Computed values

Task: estimate the r2SCAN+U result for the sodium vanadium molybdenum oxide NaVMo2O8 (C2/m).
Answer: conventional cell volume (24 atoms) 349.4 Å³ and volume per atom 14.56 Å³

Task: estimate the DFT (PBEsol) result for the barium aluminum tin oxide BaAl2SnO6 (R32).
Answer: conventional cell volume (hexagonal axes, 30 atoms) 329.3 Å³

Q: What does DFT (PBEsol) give for intermetallic Ca3Au2AgIn3 (P-62m)?
A: The conventional cell volume (9 atoms) is 207.1 Å³.

Q: What does AM05 give for C54-TiSi2?
A: The conventional cell volume is 328.3 Å³ and the number of atoms in the cell is 24.

Q: What does r2SCAN meta-GGA give for the calcium gallium oxide CaGa10O16 (R3m)?
A: The conventional cell volume (hexagonal axes, Z = 3) is 872.4 Å³.

Q: What does CHGNet 0.3.0 (machine-learned potential) give for SiS2 (P6222)?
A: The conventional cell volume is 265.9 Å³ and the number of formula units Z is 3.

Q: What does r2SCAN+rVV10 give for the lanthanum antimonide La2Sb (P4/nmm)?
A: The conventional cell volume is 197.4 Å³, the number of atoms in the cell is 6 and the volume per atom is 32.90 Å³.

Task: estimate the r2SCAN meta-GGA result for the lithium gallium aluminum oxide Li3GaAl2O6 (P43212).
Answer: conventional cell volume (48 atoms) 510.7 Å³ and volume per atom 10.64 Å³